## ordered CdS₀.₈Se₀.₂ (R3m)
BLYP results
computed min. direct gap: 0.692 eV

## Ba₆P₃O (Cmc2₁)
r2SCAN+rVV10 results
square root of the per-axis mean-square displacement (MSD) of Ba at 298 K: 0.132 Å
square root of the per-axis mean-square displacement (MSD) of P at 298 K: 0.134 Å
square root of the per-axis mean-square displacement (MSD) of O at 298 K: 0.142 Å

## TaNi₃ (001) on a ThRh₃ (111) substrate
r2SCAN+rVV10 results
work of separation (WoS): 4.16 J/m^2
minimum atom–atom distance between film and substrate: 2.44 Å
Φ(film) − Φ(substrate): 1.01 eV

## Ba₃Pd₈Ag (R3m)
r2SCAN results
N_5d(E_F) of Ba in states/(eV·Ba atom): 0.17
N_4d(E_F) of Pd in states/(eV·Pd atom): 0.58
N_4d(E_F) of Ag in states/(eV·Ag atom): 0.013